Y₂AgAl₈ (P4/mmm) by r²SCAN => C11 164 GPa, C12 13.5 GPa, C13 54.5 GPa, C33 147 GPa, C44 49.7 GPa, C66 50.3 GPa
BaMg₂Ga₄Al (R3̄m) by r²SCAN (remark: elastically unstable) => C11 56.4 GPa, C12 52.6 GPa, C13 20.0 GPa, C33 88.8 GPa, C44 29.0 GPa, C14 -19.1 GPa
C₈H₅F₃N₂ (P3₂) by r2SCAN+rVV10 => C15 0.7 GPa
Hf₂GaSi (P2₁/m) by r²SCAN => C44 147 GPa, C55 84.6 GPa, C66 77.9 GPa, C15 -26.2 GPa, C25 16.7 GPa, C35 -11.3 GPa
CsSn₂Cl₅ (I4/mcm) by r2SCAN+rVV10 => C11 30.0 GPa, C12 13.9 GPa, C13 9.9 GPa, C33 19.9 GPa, C44 11.3 GPa, C66 13.7 GPa
Y₂CuAl₈ (P4/mmm) by r²SCAN => C11 163 GPa, C12 21.5 GPa, C13 51.0 GPa, C33 171 GPa, C44 52.4 GPa, C66 63.5 GPa
MnCoIrAl (F-43m) by r²SCAN => C11 263 GPa, C12 148 GPa, C44 147 GPa
Rh₂ZrSn (I4/mmm) by r²SCAN => C11 243 GPa, C12 156 GPa, C13 158 GPa, C33 267 GPa, C44 69.6 GPa, C66 127 GPa
La₇Pd₁₇P₁₂ (C2/m) by r²SCAN => C11 212 GPa, C12 88.7 GPa, C13 102 GPa, C22 191 GPa, C23 105 GPa, C33 202 GPa
C₁₂H₆N₂O₂S₂ (P2₁/c) by r2SCAN+rVV10 => C46 5.1 GPa
LaY₂Ga₆ (P6/mmm) by r²SCAN => C11 186 GPa, C12 51.4 GPa, C13 32.0 GPa, C33 125 GPa, C44 56.9 GPa
Rb₂MnCrS₄ (Fddd) by r2SCAN+rVV10 => C11 64.1 GPa, C12 12.7 GPa, C13 10.0 GPa, C22 28.5 GPa, C23 13.0 GPa, C33 31.8 GPa
Pt₅CdAs (P4/mmm) by r²SCAN => C11 271 GPa, C12 195 GPa, C13 159 GPa, C33 277 GPa, C44 65.7 GPa, C66 102 GPa
LaAu3Al3 (Pmmn) by r²SCAN => C11 173 GPa, C12 96.3 GPa, C13 79.1 GPa, C22 124 GPa, C23 74.4 GPa, C33 185 GPa
HoSI (Pmmn) by r2SCAN+rVV10 => C44 9.6 GPa, C55 12.9 GPa, C66 22.8 GPa
Co₄Ni₃ (P6₃/m) by r²SCAN => C11 360 GPa, C12 167 GPa, C13 136 GPa, C33 418 GPa, C44 90.6 GPa
C₃H₅NO₂SZn (P2₁2₁2₁) by r2SCAN+rVV10 => C44 11.1 GPa, C55 22.9 GPa, C66 17.7 GPa
KAu(SO4)2 (C2/c) by r²SCAN => C44 9.0 GPa, C55 26.9 GPa, C66 6.9 GPa, C15 -11.5 GPa, C25 -2.4 GPa, C35 0.5 GPa
SnGe4Te4Se (R3m) by r2SCAN+rVV10 => C11 96.9 GPa, C12 20.6 GPa, C13 22.9 GPa, C33 40.5 GPa, C44 32.7 GPa, C14 20.2 GPa
Nb₄GeC₂P (P6̄m2) by r²SCAN => C11 335 GPa, C12 145 GPa, C13 167 GPa, C33 334 GPa, C44 187 GPa
Sr₂Pd₃Ge₂ (C2/m) by r²SCAN => C11 107 GPa, C12 42.3 GPa, C13 32.0 GPa, C22 115 GPa, C23 42.0 GPa, C33 131 GPa
Pt₂Te₃ (R3̄m) by r2SCAN+rVV10 => C11 166 GPa, C12 62.4 GPa, C13 37.7 GPa, C33 57.4 GPa, C44 36.6 GPa, C14 20.2 GPa
C₂₁H₃₀CuF₆Sb (R3) by r2SCAN+rVV10 => C15 1.6 GPa
Na₃MgHP₂O₈ (P1̄) by r²SCAN => C45 4.3 GPa, C46 4.2 GPa, C56 6.8 GPa
Pt₅GaSb (P4/mmm) by r²SCAN => C11 264 GPa, C12 166 GPa, C13 172 GPa, C33 279 GPa, C44 82.9 GPa, C66 97.8 GPa
Ni2Rh2IrPt2 (C2/m) by r²SCAN => C46 5.8 GPa
La₃Ni₄Ge₂Si₂ (Immm) by r²SCAN => C44 27.1 GPa, C55 50.3 GPa, C66 36.1 GPa
PdAg₄Au₃ (C2/m) by r²SCAN => C44 33.8 GPa, C55 30.2 GPa, C66 29.6 GPa, C15 11.1 GPa, C25 -6.8 GPa, C35 -6.8 GPa
V₂MnRh₃ (Cmmm) by r²SCAN => C44 126 GPa, C55 132 GPa, C66 153 GPa
Ba₅Ag₂Sn (I4/mcm) by r²SCAN => C11 34.4 GPa, C12 15.5 GPa, C13 15.0 GPa, C33 23.8 GPa, C44 9.1 GPa, C66 10.3 GPa
ordered CaAuIn₀.₅Al₁.₅ (Cm) by r²SCAN => C46 0.7 GPa
CrPd4 (I4/m) by r²SCAN => C16 -20.2 GPa